First-principles data

| Compound | Symmetry | System | Theory | Remark | Result |
|---|---|---|---|---|---|
| Ag₅VS₄F₂ | Amm2, no. 38 | electron carriers | r²SCAN+SOC | The undoped crystal's own electrons and holes change the coefficient by 10 μV/K or more up to 10¹⁹ per cm³ at 600 K and up to 10²⁰ at 900 K, and the second set's often at heavier doping and lower temperature too. Those values, of which some even have their sign reversed, hang on the gap, and on giving electrons and holes the same relaxation time. r2SCAN usually makes a gap too narrow. HSE06 gives these bands a gap of 1.10 eV | 600 K Seebeck coefficient when doped to 1e+18 carriers per cubic centimeter -52 μV K⁻¹; 600 K Seebeck coefficient when doped to 1e+19 carriers per cubic centimeter -329 μV K⁻¹; 600 K Seebeck coefficient when doped to 1e+20 carriers per cubic centimeter -206 μV K⁻¹; 600 K Seebeck coefficient when doped to 1e+21 carriers per cubic centimeter -86 μV K⁻¹ |
| NaNbSe2 | P63/mmc | holes | r²SCAN+SOC | The undoped crystal's own electrons and holes change the coefficient by 10 μV/K or more up to 10¹⁸ per cm³ at 600 K and up to 10¹⁹ at 900 K, and the second set's often at heavier doping and lower temperature too. Those values hang on the gap, and on giving electrons and holes the same relaxation time. r2SCAN usually makes a gap too narrow. HSE06 gives these bands a gap of 0.97 eV | 600 K Seebeck coefficient when doped to 1e+18 carriers per cubic centimeter 526 μV K⁻¹; 600 K Seebeck coefficient when doped to 1e+19 carriers per cubic centimeter 364 μV K⁻¹; 600 K Seebeck coefficient when doped to 1e+20 carriers per cubic centimeter 189 μV K⁻¹; 600 K Seebeck coefficient when doped to 1e+21 carriers per cubic centimeter 91 μV K⁻¹ |
| Ba2CaB6O12 | R-3c | holes | HSE06+SOC | - | 600 K Seebeck coefficient when doped to 1e+18 carriers per cubic centimeter 760 μV K⁻¹; 600 K Seebeck coefficient when doped to 1e+19 carriers per cubic centimeter 561 μV K⁻¹; 600 K Seebeck coefficient when doped to 1e+20 carriers per cubic centimeter 362 μV K⁻¹; 600 K Seebeck coefficient when doped to 1e+21 carriers per cubic centimeter 160 μV K⁻¹ |
| chalcopyrite BeSnAs2 | I-42d | electrons | HSE06+SOC | - | 600 K Seebeck coefficient when doped to 1e+18 carriers per cubic centimeter -555 μV K⁻¹; 600 K Seebeck coefficient when doped to 1e+19 carriers per cubic centimeter -359 μV K⁻¹; 600 K Seebeck coefficient when doped to 1e+20 carriers per cubic centimeter -188 μV K⁻¹; 600 K Seebeck coefficient when doped to 1e+21 carriers per cubic centimeter -98 μV K⁻¹ |
| La₂AuP₂O | C2/m, no. 12 | electron carriers | HSE06+SOC | - | 600 K Seebeck coefficient when doped to 1e+18 carriers per cubic centimeter -63 μV K⁻¹; 600 K Seebeck coefficient when doped to 1e+19 carriers per cubic centimeter -182 μV K⁻¹; 600 K Seebeck coefficient when doped to 1e+20 carriers per cubic centimeter -193 μV K⁻¹; 600 K Seebeck coefficient when doped to 1e+21 carriers per cubic centimeter -61 μV K⁻¹ |
| NbIrSi | Pnma, no. 62 | electron carriers | r²SCAN+SOC | The undoped crystal's own electrons and holes change the coefficient by 10 μV/K or more up to 10²¹ per cm³ at 300 K, up to 10²¹ at 600 K and up to 10²¹ at 900 K, and the second set's often at heavier doping and lower temperature too. Those values, of which some even have their sign reversed, hang on the overlap, and on giving electrons and holes the same relaxation time. HSE06 gives these bands no gap | 600 K Seebeck coefficient when doped to 1e+18 carriers per cubic centimeter -2 μV K⁻¹; 600 K Seebeck coefficient when doped to 1e+19 carriers per cubic centimeter -2 μV K⁻¹; 600 K Seebeck coefficient when doped to 1e+20 carriers per cubic centimeter -2 μV K⁻¹; 600 K Seebeck coefficient when doped to 1e+21 carriers per cubic centimeter -7 μV K⁻¹ |
| YBiO₃ | Pnma, no. 62 | electron carriers | r²SCAN+SOC | - | 600 K Seebeck coefficient when doped to 1e+18 carriers per cubic centimeter -754 μV K⁻¹; 600 K Seebeck coefficient when doped to 1e+19 carriers per cubic centimeter -556 μV K⁻¹; 600 K Seebeck coefficient when doped to 1e+20 carriers per cubic centimeter -358 μV K⁻¹; 600 K Seebeck coefficient when doped to 1e+21 carriers per cubic centimeter -164 μV K⁻¹ |
| Mg2TiTa2N6 | C2/m | electrons | HSE06+SOC | - | 600 K Seebeck coefficient when doped to 1e+18 carriers per cubic centimeter -578 μV K⁻¹; 600 K Seebeck coefficient when doped to 1e+19 carriers per cubic centimeter -383 μV K⁻¹; 600 K Seebeck coefficient when doped to 1e+20 carriers per cubic centimeter -212 μV K⁻¹; 600 K Seebeck coefficient when doped to 1e+21 carriers per cubic centimeter -86 μV K⁻¹ |
| Na₃AlAs₂ | Ibam, no. 72 | electron carriers | HSE06+SOC | - | 600 K Seebeck coefficient when doped to 1e+18 carriers per cubic centimeter -373 μV K⁻¹; 600 K Seebeck coefficient when doped to 1e+19 carriers per cubic centimeter -196 μV K⁻¹; 600 K Seebeck coefficient when doped to 1e+20 carriers per cubic centimeter -117 μV K⁻¹ |
| BaSrCu₂S₂F₂ | P4mm, no. 99 | hole carriers | r²SCAN+SOC | - | 600 K Seebeck coefficient when doped to 1e+18 carriers per cubic centimeter 715 μV K⁻¹; 600 K Seebeck coefficient when doped to 1e+19 carriers per cubic centimeter 516 μV K⁻¹; 600 K Seebeck coefficient when doped to 1e+20 carriers per cubic centimeter 318 μV K⁻¹; 600 K Seebeck coefficient when doped to 1e+21 carriers per cubic centimeter 124 μV K⁻¹ |
| KAuSe | Cmcm, no. 63 | hole carriers | HSE06+SOC | - | 600 K Seebeck coefficient when doped to 1e+18 carriers per cubic centimeter 622 μV K⁻¹; 600 K Seebeck coefficient when doped to 1e+19 carriers per cubic centimeter 426 μV K⁻¹; 600 K Seebeck coefficient when doped to 1e+20 carriers per cubic centimeter 243 μV K⁻¹; 600 K Seebeck coefficient when doped to 1e+21 carriers per cubic centimeter 117 μV K⁻¹ |
| IrAl₃ | P6₃/mmc, no. 194 | hole carriers | HSE06+SOC | - | 600 K Seebeck coefficient when doped to 1e+18 carriers per cubic centimeter -7 μV K⁻¹; 600 K Seebeck coefficient when doped to 1e+19 carriers per cubic centimeter -7 μV K⁻¹; 600 K Seebeck coefficient when doped to 1e+20 carriers per cubic centimeter -7 μV K⁻¹; 600 K Seebeck coefficient when doped to 1e+21 carriers per cubic centimeter -6 μV K⁻¹ |
| CaMgTe₂ | R3̄m, no. 166 | hole carriers | r²SCAN+SOC | - | 600 K Seebeck coefficient when doped to 1e+18 carriers per cubic centimeter 568 μV K⁻¹; 600 K Seebeck coefficient when doped to 1e+19 carriers per cubic centimeter 372 μV K⁻¹; 600 K Seebeck coefficient when doped to 1e+20 carriers per cubic centimeter 192 μV K⁻¹; 600 K Seebeck coefficient when doped to 1e+21 carriers per cubic centimeter 61 μV K⁻¹ |
| half-Heusler CaAuBi | - | electron carriers | r²SCAN+SOC | The undoped crystal's own electrons and holes change the coefficient by 10 μV/K or more up to 10²⁰ per cm³ at 300 K, up to 10²⁰ at 600 K and up to 10²¹ at 900 K, and the second set's often at heavier doping and lower temperature too. Those values hang on the overlap, and on giving electrons and holes the same relaxation time. r2SCAN can close a real gap. HSE06 gives these bands no gap | 600 K Seebeck coefficient when doped to 1e+18 carriers per cubic centimeter -56 μV K⁻¹; 600 K Seebeck coefficient when doped to 1e+19 carriers per cubic centimeter -56 μV K⁻¹; 600 K Seebeck coefficient when doped to 1e+20 carriers per cubic centimeter -54 μV K⁻¹; 600 K Seebeck coefficient when doped to 1e+21 carriers per cubic centimeter -37 μV K⁻¹ |
| AgHg₂AlTe₄ | I4̄2m, no. 121 | hole carriers | HSE06+SOC | - | 600 K Seebeck coefficient when doped to 1e+18 carriers per cubic centimeter 563 μV K⁻¹; 600 K Seebeck coefficient when doped to 1e+19 carriers per cubic centimeter 367 μV K⁻¹; 600 K Seebeck coefficient when doped to 1e+20 carriers per cubic centimeter 182 μV K⁻¹; 600 K Seebeck coefficient when doped to 1e+21 carriers per cubic centimeter 63 μV K⁻¹ |
| fluorite-type uranium dinitride | - | hole carriers | HSE06+SOC | - | 600 K Seebeck coefficient when doped to 1e+18 carriers per cubic centimeter 787 μV K⁻¹; 600 K Seebeck coefficient when doped to 1e+19 carriers per cubic centimeter 588 μV K⁻¹; 600 K Seebeck coefficient when doped to 1e+20 carriers per cubic centimeter 391 μV K⁻¹; 600 K Seebeck coefficient when doped to 1e+21 carriers per cubic centimeter 202 μV K⁻¹ |